HSE06+D3 gives Bi4O4Se3 in Amm2, #38 a unit-cell volume of 414.7 Å³ and a number of formula units Z of 2. LDA gives As3Cd2I3Si2 in Cm, #8 a unit-cell volume of 505.5 Å³ and a number of formula units Z of 2. PBEsol gives NbO4Ti in I-4m2, #119 a unit cell volume of 145.6 Å³, a number of formula units Z of 2 and a volume per atom of 12.14 Å³. r2SCAN predicts that BeF6Ni in R-3, #148 has a unit cell volume (hexagonal axes) of 220.6 Å³, a number of formula units Z of 3 and a volume per atom of 9.190 Å³. PBE predicts that CuNaO in P4/mmm, #123 has a conventional cell volume of 44.04 Å³, a number of atoms in the cell of 3 and a volume per atom of 14.68 Å³. r2SCAN+U predicts that CaFeO3 in Pnma has a unit cell volume (20 atoms) of 214.2 Å³. r2SCAN gives 3C-SiC in F-43m a volume of the unit cell (Z = 4) of 82.61 Å³. PET-MAD-S 1.6 (machine-learned potential) predicts that Al4Sr in I4/mmm, #139 has a volume of the unit cell of 221.8 Å³ and a number of atoms in the cell of 10. SevenNet-0 (machine-learned potential) gives Al4Mo2Sc in I4/mmm, #139 a volume of the conventional unit cell (Z = 2) of 234.5 Å³. r2SCAN+rVV10 gives Cd3F6SSn in R3m, #160 a unit cell volume (hexagonal axes) of 496.3 Å³ and a number of atoms in the cell of 33. LDA gives LuTl3 in Pm-3m, #221 a cell volume V of 95.29 Å³, a number of atoms in the cell of 4 and a volume per atom of 23.82 Å³. PET-MAD-S 1.6 (machine-learned potential) gives AlBGaP3 in P3m1, #156 a unit cell volume of 104.4 Å³, a number of atoms in the cell of 6 and a volume per atom of 17.41 Å³. r2SCAN+U+rVV10 gives LiMnO2 in Cmc21, #36 a cell volume (Z = 4) of 147.5 Å³. r2SCANh predicts that BaO6Te2 in Cmcm, #63 has a cell volume (36 atoms) of 526.0 Å³. r2SCAN gives In2MoO6 in P42/mnm, #136 a cell volume of 221.4 Å³ and a number of formula units Z of 2. r2SCAN gives CCa4Cl4 in I4/mmm, #139 a volume of the unit cell of 393.7 Å³, a number of formula units Z of 2 and a volume per atom of 21.87 Å³. r2SCAN gives AlCuNiZr in F-43m, #216 a cell volume V of 231.4 Å³ and a number of atoms in the cell of 16. PET-MAD-S 1.6 (machine-learned potential) gives cubic perovskite CsF3Pb a conventional cell volume (Z = 1) of 112.7 Å³. r2SCAN+U predicts that NbO6Sr2W in Fm-3m, #225 has a unit cell volume (Z = 4) of 529.2 Å³. r2SCAN gives GaMgZn in Amm2, #38 a unit cell volume of 313.9 Å³ and a number of formula units Z of 6. HSE06 predicts that AsLaMgO in P4/nmm, #129 has a unit-cell volume (Z = 2) of 163.0 Å³. r2SCAN predicts that AlCd2InO5 in P63/mmc, #194 has a unit cell volume (Z = 2) of 246.7 Å³ and a volume per atom of 13.71 Å³. r2SCAN+rVV10 gives Cs3KH4 in I-43m a unit-cell volume of 407.2 Å³, a number of atoms in the cell of 16 and a volume per atom of 25.45 Å³. GAM predicts that Au3Ti4 in I4/mmm, #139 has a unit-cell volume of 245.3 Å³ and a number of atoms in the cell of 14. PBE gives chalcopyrite ZnSiP2 in I-42d a unit cell volume (Z = 4) of 309.4 Å³. r2SCAN+rVV10 gives O2Sn in Pnma, #62 a unit cell volume (12 atoms) of 137.8 Å³. r2SCAN+rVV10 gives AgClF in Pmmn, #59 a unit cell volume of 122.1 Å³, a number of formula units Z of 2 and a volume per atom of 20.35 Å³. LDA gives Cd3Hg2 in C2/m, #12 (remark: doubtful: it relaxed to a cell whose proportions differ from the given one's by over 8%) a cell volume of 213.5 Å³ and a number of formula units Z of 2. SevenNet-0 (machine-learned potential) gives dhcp Co a unit cell volume of 43.49 Å³ and a number of atoms in the cell of 4. SevenNet-l3i5 (machine-learned potential) predicts that YPt2Al in R-3m has a unit cell volume (hexagonal axes) of 232.2 Å³ and a number of atoms in the cell of 12. HSE06 predicts that VRhZn in P4/nmm has a unit cell volume of 80.71 Å³ and a number of formula units Z of 2. PET-OMat-S (machine-learned potential) predicts that CaPd2P2 in I4/mmm has a unit cell volume (Z = 2) of 169.8 Å³.